DFT results

* K2NaLuCl6 (Fm-3m): HSE06 theoretical band gap 6.3 eV
* CaPbZr₂O₆ (Pmm2): PBE (remark: doubtful: it includes the strain energy of another functional's geometry) formation enthalpy -2.9 eV per atom
* CoPt₂Cu (I-4m2): PBE net magnetization 0.6 μB per atom
* MnP-type NiSi (Pnma), (001) surface, 11.2 Å film: r2SCAN (remark: doubtful: it includes the strain energy of another functional's geometry) surface formation energy 2.0 J/m²
* strontium iodate (C2/c): r2SCAN mass density 4.60 g/cm³, energy above the lowest-energy combination of other phases 39 meV atom⁻¹, cohesive energy Ec 3.47 eV per atom; vs expt.: Sr(IO3)2 (P-1): density = 5.045 g/cm³ (288 K)
* BeSiO3 (Pbcm): HSE06 formation enthalpy -2.9 eV per atom
* Ta₂Ru (I4/mmm): r2SCAN mass density 15.55 g/cm³, cohesive energy Ec 7.74 eV per atom, electronic DOS g(EF) 0.65 per eV per atom
* HoRhPb (P-62m): PBE formation enthalpy -0.6 eV per atom
* TaMn (Pm-3m), j: 1.0, double counting: fixed, kelvin: 600: PBEsol+DMFT at 600 K with J = 1 eV and a fixed double counting, paramagnetic gap in the paramagnetic DMFT spectral function 0.0 eV, m*/m_band (DMFT) 1.2, Sommerfeld parameter γ per f.u. in dynamical mean-field theory (DMFT) 1.6 mJ/(mol K²), maximum single-axis long-lived local moment of the paramagnetic phase from DMFT 0.1 Bohr magnetons, maximum instantaneous local moment along a single axis (DMFT) 1.91 Bohr magnetons
* Li2HgSCl2 (Cmc21): PBEsol volume per atom 23 A^3/atom
* PaTl₃ (Pm-3m): r2SCAN mass density 13.13 g/cm³, energy above the lowest-energy combination of other phases -1 meV atom⁻¹, electronic DOS g(EF) 1.14 per eV per atom
* Sc₂ZnSi₂ (P4/mbm): r2SCAN mass density 4.09 g/cm³, energy above the lowest-energy combination of other phases -1 meV atom⁻¹, cohesive energy Ec 4.48 eV per atom, electronic DOS g(EF) 0.24 per eV per atom
* RbMg₂Sb₂ (I4/mmm): r2SCAN volume per atom 31 A^3/atom
* BiAl(BO₃)₂ (R-3c): r2SCAN (remark: without LO-TO splitting) highest Γ-point phonon frequency 1263 cm^-1
* 400-nm-thick Hg-containing Ga₁₉In₁₇N₃₆ with a background doping of 1 × 10¹⁷ cm⁻³: VASP (PBE+U) level position in the gap, Et − E_VBM 0.7167 eV, voltage under open-circuit conditions 1.37 V
* olivine-type Mg₂GeSe₄: r2SCAN+rVV10 mass density 4.38 g/cm³, energy above the lowest-energy combination of other phases -21 meV atom⁻¹, cohesive energy Ec 3.63 eV per atom